Simulation summary

Q: What does PET-OMAD-S (machine-learned potential) give for rhombohedral PtCuSn6 in #148?
A: The unit cell volume (hexagonal axes) is 562.3 Å³ and the number of formula units Z is 3.

Q: What does MACE-MPA-0 (machine-learned potential) give for monoclinic Zr2NbCN2 in #6?
A: The unit cell volume is 77.21 Å³, the number of atoms in the cell is 6 and the volume per atom is 12.87 Å³.

Q: What does r²SCAN+rVV10+SOC give for tetragonal AuAg2Zn in #139?
A: The unit cell volume (8 atoms) is 129.4 Å³ and the volume per atom is 16.18 Å³.

Task: estimate the DFT-r2SCAN result for tetragonal La5In4Ge in #123.
Answer: unit cell volume (Z = 1) 299.2 Å³

Q: What does SevenNet-l3i5 (machine-learned potential) give for orthorhombic TaNbN2 in #44?
A: The cell volume is 88.28 Å³, the number of formula units Z is 2 and the volume per atom is 11.04 Å³.

Q: What does EAM (force field) give for α-Ti in P63/mmc?
A: The unit-cell volume (2 atoms) is 35.73 Å³.

Q: What does DFT-r2SCAN give for monoclinic NdZr3Ta2 in #12?
A: The cell volume (120 atoms) is 2791 Å³.

Task: estimate the DFT-r2SCAN result for cubic Zr4NiRu3 in #229.
Answer: unit cell volume (Z = 2) 273.9 Å³

Q: What does DFT-r2SCAN give for tetragonal Pt2Cd2In in #127?
A: The unit-cell volume is 192.5 Å³ and the number of formula units Z is 2.

Task: estimate the DFT-PBEsol result for rhombohedral ZrTaC2 in #166.
Answer: volume of the unit cell (hexagonal axes, Z = 3) 140.9 Å³

Q: What does AM05 give for monoclinic K3NaTe4O10 in #6?
A: The cell volume is 404.0 Å³, the number of formula units Z is 1 and the volume per atom is 22.44 Å³.

Task: estimate the PET-OMAD-S (machine-learned potential) result for rhombohedral ordered Rb0.8K0.2H in #166.
Answer: cell volume V (hexagonal axes) 760.8 Å³, number of atoms in the cell 30 and volume per atom 25.36 Å³